Calculated properties

Q: What does r²SCAN give for half-Heusler TaPtGa?
A: The conventional cell volume (12 atoms) is 217.9 Å³.

Task: estimate the r²SCAN result for RePtBe4 (F-43m, #216).
Answer: unit-cell volume 240.0 Å³ and number of formula units Z 4

Task: estimate the GGA-PBE result for CaNpO4 (R-3m, #166).
Answer: volume of the conventional unit cell (hexagonal axes, Z = 3) 230.8 Å³

Q: What does GGA-PBEsol give for Gd2Ni8PbGe (Immm, #71)?
A: The cell volume (Z = 2) is 348.1 Å³.

Q: What does HSE12 give for Sc6Sn2C (Fm-3m, #225)?
A: The unit cell volume is 739.2 Å³ and the number of formula units Z is 4.

Q: What does r²SCAN give for CsNaAs2O6 (P1, #1)?
A: The unit cell volume is 187.8 Å³ and the number of formula units Z is 1.

Task: estimate the r2SCAN+D3(BJ) result for Na3ReO4 (I-42m, #121).
Answer: unit cell volume (Z = 2) 218.3 Å³

Q: What does GGA-PBEsol give for ordered In2Si0.5Ge0.5STe2 (Amm2, #38)?
A: The unit cell volume is 615.6 Å³, the number of atoms in the cell is 24 and the volume per atom is 25.65 Å³.

Task: estimate the HSE result for Cs3Na6SbAs2O12 (I222, #23).
Answer: unit cell volume (Z = 2) 840.6 Å³

Task: estimate the r²SCAN result for SnGeSi2O8 (Imm2, #44).
Answer: unit cell volume 222.5 Å³ and number of formula units Z 2

Task: estimate the GGA-PBE result for β-MoNi4.
Answer: conventional cell volume (10 atoms) 117.0 Å³

Q: What does HSE give for Ba6Bi3O2 (I4/mmm, #139)?
A: The volume of the unit cell is 810.5 Å³ and the number of formula units Z is 2.

Q: What does GGA-PBEsol give for ordered PtSi0.25Ge0.75 (Pm, #6)?
A: The unit cell volume is 126.9 Å³ and the number of atoms in the cell is 8.

Task: estimate the r²SCAN result for LiSr4AsSe3 (P3m1, #156).
Answer: volume of the conventional unit cell 257.4 Å³ and number of atoms in the cell 9

Q: What does PET-MAD-S 1.6 (machine-learned potential) give for NiAs-type NbS (P6_3/mmc, #194)?
A: The unit cell volume is 62.66 Å³ and the number of formula units Z is 2.

Task: estimate the r2SCAN+rVV10 result for As2S3 (P6_3, #173).
Answer: cell volume 258.0 Å³ and number of formula units Z 2

Q: What does r2SCAN+rVV10 give for Cs3ICl2 (P-3m1, #164)?
A: The unit-cell volume is 275.3 Å³, the number of atoms in the cell is 6 and the volume per atom is 45.88 Å³.

Task: estimate the LDA result for Rb4OSe (P4/mmm).
Answer: cell volume V (6 atoms) 184.3 Å³

Task: estimate the r2SCAN+rVV10 result for TlAg3TiSe4 (P-43m).
Answer: cell volume 253.3 Å³ and number of atoms in the cell 9

Q: What does GGA-PBEsol give for NaAg4Bi2 (R-3m, #166)?
A: The unit cell volume (hexagonal axes) is 476.5 Å³, the number of atoms in the cell is 21 and the volume per atom is 22.69 Å³.

Q: What does PBEsol+D3(BJ) give for MgGeN2 (P3m1)?
A: The cell volume is 47.92 Å³ and the number of formula units Z is 1.

Q: What does LDA give for ordered PtGe0.5Si0.5 (P4/nmm, #129)?
A: The cell volume V (8 atoms) is 119.1 Å³.

Q: What does GGA-PBEsol give for Si2N2O (Cmc21)?
A: The volume of the conventional unit cell is 239.5 Å³ and the number of atoms in the cell is 20.

Q: What does MACE-MPA-0 (machine-learned potential) give for Cs2Li4AsSb (Pmm2, #25)?
A: The volume of the conventional unit cell is 241.7 Å³, the number of formula units Z is 1 and the volume per atom is 30.21 Å³.

Q: What does GGA-PBEsol give for Sn4SeS7 (R3m, #160)?
A: The conventional cell volume (hexagonal axes) is 848.1 Å³ and the number of formula units Z is 3.

Task: estimate the r²SCAN result for MgWSe4 (P2/c, #13).
Answer: cell volume (Z = 2) 284.1 Å³

Task: estimate the PBE+D3(BJ) result for ScSbSeTe2 (R3m, #160).
Answer: conventional cell volume (hexagonal axes, Z = 3) 416.1 Å³

Task: estimate the SG4 result for Ta2MoZn (P4/mmm, #123).
Answer: cell volume 64.35 Å³ and number of atoms in the cell 4

Q: What does r²SCAN give for Sc8O11 (P-1, #2)?
A: The unit cell volume (Z = 2) is 475.8 Å³.

Task: estimate the MS-B86bl result for Cs2NaInBr6 (Fm-3m, #225).
Answer: volume of the conventional unit cell (Z = 4) 1536 Å³

Task: estimate the SevenNet-0 (machine-learned potential) result for Hg2Cd3Se3Te2 (R3m, #160).
Answer: unit cell volume (hexagonal axes) 982.5 Å³ and number of formula units Z 3

Q: What does GFN1-xTB (tight binding) give for Ga5BP6 (P3m1, #156)?
A: The cell volume V (12 atoms) is 249.7 Å³.